DFT results

At the r2SCAN with spin–orbit coupling level, FrK2As in Fm-3m shows a valence spin splitting of 0.00 meV, a valence spin splitting coefficient α of 0.00 eV Å, a conduction spin splitting of 0.00 meV and a conduction spin splitting coefficient α of 0.00 eV Å. At the r2SCAN with spin–orbit coupling level, C12H8BrFO in Cc, no. 9 shows a valence spin splitting of 0.00 meV and a conduction spin splitting of 0.00 meV. According to r2SCAN with spin–orbit coupling, Rb2SrCaF6 in P21/c has a valence spin splitting of 0.00 meV, a valence spin splitting coefficient α of 0.00 eV Å, a conduction spin splitting of 0.00 meV and a conduction spin splitting coefficient α of 0.00 eV Å. At the r2SCAN with spin–orbit coupling level, BaCaTi2O6 in Amm2, no. 38 shows a valence spin splitting of 0.00 meV and a conduction spin splitting of 0.00 meV. According to r2SCAN with spin–orbit coupling, YPdF5 in P-1 has a valence spin splitting of 0.00 meV, a valence spin splitting coefficient α of 0.00 eV Å, a conduction spin splitting of 0.00 meV and a conduction spin splitting coefficient α of 0.00 eV Å. According to r2SCAN with spin–orbit coupling, CsYMo2O8 in P2/c has a valence spin splitting of 0.00 meV, a valence spin splitting coefficient α of 0.00 eV Å, a conduction spin splitting of 0.00 meV and a conduction spin splitting coefficient α of 0.00 eV Å. At the r2SCAN with spin–orbit coupling level, LiHgI in Cmcm, no. 63 shows a valence spin splitting of 0.00 meV, a valence spin splitting coefficient α of 0.00 eV Å, a conduction spin splitting of 0.00 meV and a conduction spin splitting coefficient α of 0.00 eV Å. According to r2SCAN with spin–orbit coupling, LuZnPO in R-3m, no. 166 has a valence spin splitting of 0.00 meV, a valence spin splitting coefficient α of 0.00 eV Å, a conduction spin splitting of 0.00 meV and a conduction spin splitting coefficient α of 0.00 eV Å. At the r2SCAN with spin–orbit coupling level, Ca2CeZrN4 in P2/m shows a valence spin splitting of 0.00 meV, a valence spin splitting coefficient α of 0.00 eV Å, a conduction spin splitting of 0.00 meV and a conduction spin splitting coefficient α of 0.00 eV Å. According to r2SCAN with spin–orbit coupling, Cs2BeGeSe4 in Fddd, no. 70 has a valence spin splitting of 0.00 meV, a valence spin splitting coefficient α of 0.00 eV Å, a conduction spin splitting of 0.00 meV and a conduction spin splitting coefficient α of 0.00 eV Å. According to r2SCAN with spin–orbit coupling, MgHg2S3 in Imm2, no. 44 has a valence spin splitting of 15 meV, a valence spin splitting coefficient α of 0.62 eV Å, a conduction spin splitting of 0.00 meV and a conduction spin splitting coefficient α of 0.14 eV Å. At the r2SCAN with spin–orbit coupling level, RaHgO2 in R-3m, no. 166 shows a valence spin splitting of 0.00 meV, a valence spin splitting coefficient α of 0.00 eV Å, a conduction spin splitting of 0.00 meV and a conduction spin splitting coefficient α of 0.00 eV Å. According to r2SCAN with spin–orbit coupling, CH5ClNO3PZn in P21/c has a valence spin splitting of 0.00 meV, a valence spin splitting coefficient α of 0.00 eV Å, a conduction spin splitting of 0.00 meV and a conduction spin splitting coefficient α of 0.00 eV Å. At the r2SCAN with spin–orbit coupling level, KLaMo2O8 in P-3m1, no. 164 shows a valence spin splitting of 0.00 meV, a valence spin splitting coefficient α of 0.00 eV Å, a conduction spin splitting of 0.00 meV and a conduction spin splitting coefficient α of 0.00 eV Å. According to r2SCAN with spin–orbit coupling, Na6Sn2Se7 in C2/c has a valence spin splitting of 0.00 meV, a valence spin splitting coefficient α of 0.00 eV Å, a conduction spin splitting of 0.00 meV and a conduction spin splitting coefficient α of 0.00 eV Å. According to r2SCAN with spin–orbit coupling, CsPbVS4 in P21/m has a valence spin splitting of 0.00 meV, a valence spin splitting coefficient α of 0.00 eV Å, a conduction spin splitting of 0.00 meV and a conduction spin splitting coefficient α of 0.00 eV Å. According to r2SCAN with spin–orbit coupling, Sr17Ta10S42 in P1, no. 1 has a valence spin splitting of 0.00 meV, a conduction spin splitting of 5 meV and a conduction spin splitting coefficient α of 0.06 eV Å. According to r2SCAN with spin–orbit coupling, CsBrF2 in R-3m, no. 166 has a valence spin splitting of 0.00 meV, a valence spin splitting coefficient α of 0.00 eV Å, a conduction spin splitting of 0.00 meV and a conduction spin splitting coefficient α of 0.00 eV Å. According to r2SCAN with spin–orbit coupling, BaSi2B2O8 in Pnma has a valence spin splitting of 0.00 meV, a valence spin splitting coefficient α of 0.00 eV Å, a conduction spin splitting of 0.00 meV and a conduction spin splitting coefficient α of 0.00 eV Å. According to r2SCAN with spin–orbit coupling, Mg3Se2S in Immm, no. 71 has a valence spin splitting of 0.00 meV, a valence spin splitting coefficient α of 0.00 eV Å, a conduction spin splitting of 0.00 meV and a conduction spin splitting coefficient α of 0.00 eV Å. At the r2SCAN with spin–orbit coupling level, Zn(H2PO2)2·H2O in P21/c shows a valence spin splitting of 0.00 meV, a valence spin splitting coefficient α of 0.00 eV Å, a conduction spin splitting of 0.00 meV and a conduction spin splitting coefficient α of 0.00 eV Å. According to r2SCAN with spin–orbit coupling, CsRb2KV2O7 in C2/m, no. 12 has a valence spin splitting of 0.00 meV, a valence spin splitting coefficient α of 0.00 eV Å, a conduction spin splitting of 0.00 meV and a conduction spin splitting coefficient α of 0.00 eV Å. According to r2SCAN with spin–orbit coupling, GaAlTe2 in P-6m2, no. 187 has a valence spin splitting of 0.00 meV, a conduction spin splitting of 23 meV and a conduction spin splitting coefficient α of 0.55 eV Å. According to r2SCAN with spin–orbit coupling, C8H8N18O8 in P-1, no. 2 has a valence spin splitting of 0.00 meV, a valence spin splitting coefficient α of 0.00 eV Å, a conduction spin splitting of 0.00 meV and a conduction spin splitting coefficient α of 0.00 eV Å.